First-principles data

Within r2SCAN, Sc2Zn2InGaO8 (Cm) is found to have a cell volume V of 338.8 Å³ and a number of atoms in the cell of 28.

wurtzite SiGe was studied in PBEsol, where its cell volume V equals 84.77 Å³ and its number of formula units Z equals 2.

Within PBEsol, orthorhombic Cs2 S3 (Cmc21) is found to have a cell volume V (Z = 4) of 658.9 Å³ and a volume per atom of 32.95 Å³.

Within PBE, orthorhombic Co1 Fe2 Mn1 Pt8 (Pmm2) is found to have a cell volume V (12 atoms) of 175.5 Å³.